Calculated properties

## BiOSe in I4/mmm
r²SCAN results
mean Bader charge (Bi): 1.75 e
mean Bader charge (O): -1.23 e
mean Bader charge (Se): -0.52 e

## Sr₇GeN₆ in Pbcn, Cr_Ge
HSE results
remark: further charges may be stable
transition level above valence band (+2/+1): 1.41 eV
transition level below conduction band (+2/+1): 0.75 eV

## Ge₂MgSe₂Te in Immm
evGW0@r2SCAN results
calculated smallest direct gap: 1.240 eV

## ZnF₃ in R3̄c
r²SCAN results
daylight through a 10 nm film: 68 %
width of hyperbolic range: 0.00 eV
mean interband ε2 from 800 to 2500 nm: 11

## Ta₅Ge₃ in I4/mcm
r²SCAN results
root mean square Fermi speed: 0.52 ×10⁶ m/s
coupling weighted logarithmic mean phonon energy: 15 meV
coupling weighted root mean square phonon energy: 17 meV
lambda times mean square phonon energy: 130 meV²
phonon energy below which half of lambda lies: 14 meV
highest phonon energy: 37 meV

## Fr₂VBr₆ in I4/mmm
r2SCAN+U+rVV10 results
mean Bader basin volume (Fr): 39.8 Å³
mean Bader basin volume (V): 9.4 Å³
mean Bader basin volume (Br): 36.1 Å³

## Nb₂RuPd in P4/mmm
r²SCAN results
electrons per atom (filled shells, Nb 4d): 4.1
band centre from the Fermi level (filled shells, Nb 4d): -2.46 eV
electrons per atom (filled shells, Ru 4d): 7.2
band centre from the Fermi level (filled shells, Ru 4d): -2.82 eV
electrons per atom (filled shells, Pd 4d): 9.2
band centre from the Fermi level (filled shells, Pd 4d): -3.65 eV

## Lu2Sn2O7 in C2/m
r²SCAN results
mean distance from the Sn site to its 4 nearest neighbours: 1.964 Å

## Co(C₄H₆N₈)(N₃)₂ in P1̄
HSE results
calculated band gap: 3.50 eV

## Ba2LaCu5S6 in C2/m
r2SCAN shifted to the HSE06 gap results
refractive index at 589 nm (at 17° from a): 2.78
refractive index at 589 nm (at 19° from c): 2.88
refractive index at 589 nm (along b): 2.88

## MnZn₄Po₅ in I4̄
r2SCAN+rVV10 results
calculated band gap: 0.52 eV

## La₈PdAg₂ in C2/m
r²SCAN results
shear modulus: 13.9 GPa
Young's modulus: 37.1 GPa
Poisson ratio: 0.34
density: 6.92 g/cm³
hydrostatic bulk modulus: 37.5 GPa
universal anisotropy index: 0.77

## NaAg5Cl12 in P-1
r2SCAN+rVV10 results
mean Bader charge (Na): 0.88 e
mean Bader charge (Ag): 0.86 e
mean Bader charge (Cl): -0.43 e

## ordered Ge₀.₅Si₀.₅C in P3m1
r²SCAN results
bulk modulus: 209 GPa

## TaMnIrNi in Pmmm
GGA-PBEsol results
density of states within about 0.2 eV of the Fermi level: 0.863 states/eV per atom
mean Fermi velocity: 3.204 10⁵ m/s
spin polarisation near the Fermi level: 6.50 %
largest spin moment on one atom: 1.961 μB
orbital moment of the most magnetic element: 0.019 μB
shear modulus (Hill average): 129.4 GPa

## LaLuO₃(001)/LaOCl(001)
r2SCAN+rVV10 results
work of separation: 0.65 J/m²
shortest distance across: 2.44 Å
interface dipole: -0.92 eV

## LiZrSbS₄ in Imma
r²SCAN results
electrons per atom (filled shells, Zr 4d): 2.6
electrons per atom (filled shells, Sb 5s): 1.9
band centre from the valence band top (filled shells, Sb 5s): -8.30 eV
electrons per atom (filled shells, Sb 5p): 2.2
electrons per atom (filled shells, S 3p): 4.7
band centre from the valence band top (filled shells, S 3p): -3.21 eV

## Ag2CdSnS4 in Pc
r²SCAN results
powder d: 14.3 pm/V
largest d with pump and harmonic polarised alike: 29.8 pm/V
Miller ratio: 0.081 pm/V

## Mg₃Pd₄Ga₂ in P3̄m1, biaxially strained by -1.2% in the (0001) plane
GGA-PBEsol results
density of states within about 0.2 eV of the Fermi level: 0.367 states/eV per atom
mean in-plane stress, positive in tension: -3.101 GPa

## HfZrPd in P4/nmm
r²SCAN results
width of hyperbolic range: 0.00 eV
mean interband ε2 from 800 to 2500 nm: 32

## LaPdSb₂ in P4/nmm
r2SCAN+rVV10 results
bulk modulus: 72 GPa

## NiSO₃·5H₂O in P1
HSE results
calculated band gap: 5.41 eV

## MgIn₂Te₄ in I4/m
GGA-PBEsol results
elastic Debye temperature: 151.5 K

## CsRu(PO4)2 in R-3
r²SCAN results
electron mass (in the ab plane): 1.8 m_e